Rh2B in Pbcn, #60, spin-orbit: if heavy
functional: r²SCAN
ω_log (r2SCAN, with any SOC correction): 14.7 meV
clean-limit λ_L (r2SCAN, SOC-corrected where applicable): 60 nm
coherence length ξ of the defect-free superconductor from r2SCAN, with any correction for spin-orbit interaction: 730 nm
λ × mean-squared phonon energy from r2SCAN (SOC correction included, if any): 263 meV²